Computed values

We ran hybrid DFT (HSE06) on Ga4AsP2Sb (I-4) and found that its electron band mass is 0.11 m_0.
We ran r2SCAN+rVV10 on germanium disulfide (P42/nmc) (for T = 300 K) and found that its 50% thermal conductivity accumulation frequency at 100 nm grain size is 92 cm⁻¹ and its 90% thermal conductivity accumulation frequency at 100 nm grain size is 160 cm⁻¹.
When an Ir/a-ZrO2 stack is calculated with DFT (r2SCAN) (remark: a learned potential made the glass), the metal work function after separation from the dielectric is 5.22 eV and the ideal work of separation with unrelaxed surfaces is 1.94 J/m2.
When Bi2RuTiO6 (C2/m) (pressurized to 12 GPa) is calculated with DFT (r2SCAN), the lattice parameter a is 5.748 Å, the lattice parameter b is 5.374 Å, the lattice parameter c is 7.657 Å, the ρ_calc is 9.341 g cm⁻³, the average nearest-neighbor distance is 2.012 Å and the distance from oxygen to the closest atom in its first coordination shell is 1.888 Å.
When Fe(BF4)3 (P63/m) is calculated with r2SCAN+U+rVV10, the mh* (ab plane) is 48 m_0 and the hole mass parallel to the c-axis is 19 m_0.
We ran DFT (r2SCAN) on Ba3Cu3Ga8 (Immm) and found that its reflectance (λ = 450 nm) is 58 %, its reflectance (λ = 550 nm) is 55 %, its reflectance (λ = 633 nm) is 57 % and its reflectance (λ = 650 nm) is 57 %.
We ran DFT (r2SCAN) on Sr2ZnZrS5 (Cmc21) and found that its formation energy relative to the convex hull is 20 meV atom⁻¹, its atomisation energy per atom is 4.74 eV atom⁻¹ and its ρ_calc is 3.96 g cm⁻³.
We ran DFT (PBEsol) on B2PAs (P-4m2) (pressurized to 4 GPa) (remark: doubtful) and found that its static dielectric constant ε0 is 9.8.
We ran r2SCAN + spin-orbit coupling on indium(I) chloride (Cmcm) and found that its intrinsic Seebeck coefficient at 600 K with DOS scattering is 17 uV/K and its intrinsic Seebeck coefficient at 900 K with DOS scattering is 51 uV/K.
We ran MACE-MPA-0 (machine-learned potential) on YCuTe2O8 (P-1) (lattice parameters set to YCuW2O8 values) (remark: without LO-TO splitting) and found that its top zone-centre optical mode is 738 cm⁻¹.
When Sr2ScBiO6 (R-3) is calculated with r2SCAN+D3(BJ)-ATM, the mean atomic volume is 13.7 Å3/atom.
When a NiCu5(100) slab (C2/m) (3.8 Å thick film) is calculated with DFT (PBEsol), the calculated energy band gap is 0.00 eV.
When chrome carbide (R-3c) is calculated with DFT (r2SCAN), the mean atoms-in-molecules (AIM) basin volume for Cr is 9.5 Å³ and the mean atoms-in-molecules (AIM) basin volume for C is 10.2 Å³.
When Fe2(C2O4)(HPO4)2·2H2O (P-1) is calculated with r2SCAN+rVV10, the formation energy is -1.59 eV atom⁻¹.
When a MgFeGaO4(112) slab (P4122) is calculated with r2SCAN+U, the specific surface energy is 1.69 J/m2.
We ran r2SCAN+U on AgMo3O6(PO4)2 (P21/m) and found that its Curie-Weiss temperature θCW is -1.9 K.
We ran hybrid DFT (HSE06) on IrRhZn4Si2 (P-6m2) and found that its calculated energy band gap is 0.00 eV.
When titanium monoselenide (P63/mmc) is calculated with DFT (PBEsol), the minimum optical phonon frequency ω_min at the Γ point (imaginary modes negative) is 174.6 cm⁻¹.
We ran r2SCAN shifted to the HSE06 gap on CsScH2As2O8 (P21/c) and found that its refractive index extrapolated to infinite wavelength is 1.69, its high-frequency dielectric constant ε∞ is 2.85, its RI at 589 nm is 1.71, its double refraction at long wavelengths is 0.021, its Δn(589 nm) is 0.022 and its Abbe number Vd is 52.
We ran DFT (r2SCAN) on Ca3Cu2O4Cl2 (I4/mmm) and found that its formation energy relative to the convex hull is 0.0 meV atom⁻¹, its atomisation energy per atom is 4.77 eV atom⁻¹ and its ρ_calc is 4.00 g cm⁻³.
When hole carriers in Cu3VSeS3 (R3m) is calculated with r2SCAN + spin-orbit coupling (remark: The undoped crystal's own electrons and holes change the coefficient by 10 μV/K or more up to 10¹⁸ per cm³ at 900 K, and the second set's often at heavier doping and lower temperature too. Those values hang on the gap, and on giving electrons and holes the same relaxation time. r2SCAN usually makes a gap too narrow. HSE06 gives these bands a gap of 1.88 eV), the highest power factor normalised by the relaxation time at 300 K with a Seebeck coefficient of magnitude no less than 100 microvolts per K is 15 ×10¹⁰ W/(m K² s).
When La2GeP (Cmcm) is calculated with r2SCAN+rVV10, the incompressibility is 72 GPa.
When ScTa4Mn5 (P4/mmm) is calculated with r2SCAN + spin-orbit coupling, the magnetocrystalline anisotropy constant is -4.04 MJ/m³, the anisotropy energy E_ani is -1.9 meV per magnetic atom and the spin contribution to the magnetization is 0.37 T.
When C15H14O2S (P-1) is calculated with r2SCAN+rVV10 shifted to the HSE06 gap, the refractive index extrapolated to infinite wavelength is 1.93, the high-frequency dielectric constant ε∞ is 3.72, the RI at 589 nm is 2.08, the double refraction at long wavelengths is 0.706, the Δn(589 nm) is 0.982 and the threshold energy for direct absorption of 1 per micrometer is 2.76 eV.
When ML phosphorene/TaN (100) is calculated with r2SCAN+rVV10 (remark: the sheet didn't stay whole), the interfacial separation d_int is 2.50 Å, the contact work function is 3.11 eV and the change in vacuum level upon adsorption of the 2D material is 1.22 eV.
When Mg2AuGe (P4/mmm) is calculated with DFT (r2SCAN), the reflectance (λ = 450 nm) is 59 %, the reflectance (λ = 550 nm) is 82 %, the reflectance (λ = 633 nm) is 88 % and the reflectance (λ = 650 nm) is 88 %.
When Rb3CuI2 (Immm) (+1.5% biaxial strain in the (001) plane, other dimensions held) is calculated with DFT (r2SCAN), the minimum optical phonon frequency ω_min at the Γ point (imaginary modes negative) is 36.40 cm⁻¹.
When Pb3SnSeTe3 (P4/mmm) (under biaxial strain of +2% in the (001) plane) is calculated with GFN1-xTB (tight binding) (remark: without LO-TO splitting), the top zone-centre optical mode is 178 cm⁻¹.
When InBiTeSe (R3m) (m/n superlattice, m = 1, n = 1) is calculated with N12, the incompressibility is 29 GPa.
When Rb3LaPm2Te6 (C2/m) is calculated with r2SCAN+rVV10, the ΔE(VB1–VB2) is 0.00 eV.
When Cu8GaAl2 (P-1) is calculated with PET-MAD-S 1.6 (machine-learned potential), the incompressibility is 127 GPa.
We ran r2SCAN+rVV10 on amorphous Al0.44Si0.26B0.18Mg0.12O1.39N0.12 (remark: a learned potential made the glass) and found that its volumetric mass density is 2.693 g cm⁻³, its Young's modulus (Y) is 101.821 GPa, its mean number of nearest neighbours around a cation is 4.083, its bond length averaged over all bonds is 1.740 Å and its ΔEf is -2.823 eV atom⁻¹.